Computed values

Compound  Space group  Method  Result
FeHfC  No. 189  r²SCAN  m(Hf) -0.03 μ_B
Co3YC  No. 221  r²SCAN  m(Y) -0.22 μ_B; m(Co) 1.40 μ_B; m(C) 0.08 μ_B
NpF3  No. 194  r2SCAN+U  m(Np) 3.52 μ_B
V2MnAgO7  No. 5  r2SCAN+U  m(Mn) 3.36 μ_B; m(V) 0.07 μ_B
ZrPu3K4Se8  No. 166  r2SCAN+rVV10  m(Pu) 4.97 μ_B; m(Zr) 0.21 μ_B
U2Na5Cl12  No. 2  r2SCAN+U  m(U) 2.30 μ_B
V2Cs3Br9  No. 194  r2SCAN+U+rVV10  m(V) 1.82 μ_B
AgCd3C4O12  No. 5  r²SCAN  m(Ag) 0.28 μ_B
Pu2GaCsCl8  No. 10  r2SCAN+rVV10  m(Pu) 4.79 μ_B
KCrVBr6  P-31c  r2SCAN+U+rVV10  m(Cr) 2.98 μ_B; m(V) 2.54 μ_B; m(Br) -0.03 μ_B
GaYb2PO6  No. 87  r²SCAN  m(Yb) 0.14 μ_B
CuPt2Cr  No. 123  r²SCAN  m(Cr) 3.17 μ_B; m(Pt) -0.04 μ_B
AmBaO3  No. 74  r²SCAN  m(Am) 4.60 μ_B
PuFeHgO6  No. 163  r2SCAN+U  m(Fe) 3.93 μ_B; m(Pu) 1.38 μ_B
NpO5S  No. 15  r²SCAN  m(Np) 2.49 μ_B
RaGdF5  C2/c  r²SCAN  m(Gd) 6.87 μ_B